Simulation summary

- ZnAlPSe in Pmn2_1: r2SCAN total spin moment 0.00 μB per formula unit
- Th3P4-type Nd3Te4: r2SCAN (remark: 4f moments left out) net magnetic moment per formula unit 0.00 μB
- strontium chlorite in C2: r2SCAN magnetic moment per formula unit 0.00 μB
- Re2CoSi in F-43m: r2SCAN (remark: another spin order may be lower) total magnetic moment 2.11 μB per formula unit